Calculated properties

HSE06 with spin–orbit coupling predicts that electrons in Pt4SeS3 (P-4m2) has an absolute Seebeck coefficient S(T = 300 K) at doping level N = 1e+18 cm⁻³ of -533 μV/K, an absolute Seebeck coefficient S(T = 300 K) at doping level N = 1e+19 cm⁻³ of -340 μV/K, an absolute Seebeck coefficient S(T = 300 K) at doping level N = 1e+20 cm⁻³ of -170 μV/K and an absolute Seebeck coefficient S(T = 300 K) at doping level N = 1e+21 cm⁻³ of -49 μV/K.